Simulation summary

Formula & Space group & Case & Theory & Result \\
\hline
trigonal NbWSSe$_{3}$ & No. 156 & - & r2SCAN+D3(BJ) & lowest optical phonon at the zone centre (negative if imaginary) 23.08 cm⁻¹ \\
Rb2NaInI4 & P2/m & -1.5% biaxial strain in the (100) plane & r²SCAN & lowest optical phonon at the zone centre (negative if imaginary) 24.69 cm⁻¹; mean electronic relative permittivity 3.431; long-wavelength refractive index (mean over directions) 1.852 \\
hexagonal Mg$_{2}$PtAl & No. 194 & - & HSE & lowest optical phonon at the zone centre (negative if imaginary) 74.25 cm⁻¹ \\
Zr3HfN4 & Pmm2 & - & SevenNet-0 (machine-learned potential) & lowest optical phonon at the zone centre (negative if imaginary) 121.6 cm⁻¹ \\
tetragonal ZrNi$_{2}$P$_{2}$ & No. 139 & ε$_{biax}$ = +0.5% in the (100) plane & r²SCAN & lowest optical phonon at the zone centre (negative if imaginary) 146.8 cm⁻¹ \\
K2Li4BiSb & Pmm2 & - & r²SCAN & lowest optical phonon at the zone centre (negative if imaginary) 65.08 cm⁻¹ \\
YPtAu2 & P4/mmm & - & PET-OMAD-S (machine-learned potential) & lowest optical phonon at the zone centre (negative if imaginary) 86.77 cm⁻¹ \\
Ca2As2O7 & C2/m & on the lattice of Ca2Ta2O7 & GGA-PBEsol & lowest optical phonon at the zone centre (negative if imaginary) -91.84 cm⁻¹; mean electronic relative permittivity 3.087; long-wavelength refractive index (mean over directions) 1.757 \\
CsRb2KH4 & P4/mmm & -1.5% biaxial strain in the (001) plane & r²SCAN & lowest optical phonon at the zone centre (negative if imaginary) 38.82 cm⁻¹ \\
rhombohedral YbOCl & No. 166 & external pressure of 4 GPa & rVV10 & lowest optical phonon at the zone centre (negative if imaginary) 76.45 cm⁻¹ \\
monoclinic Zn$_{2}$HgGe$_{3}$As$_{6}$ & No. 5 & - & GGA-PBEsol & lowest optical phonon at the zone centre (negative if imaginary) 39.79 cm⁻¹ \\
cubic SrMgZnAl & No. 216 & external pressure of 1.5 GPa & HISS+SOC & lowest optical phonon at the zone centre (negative if imaginary) 109.3 cm⁻¹ \\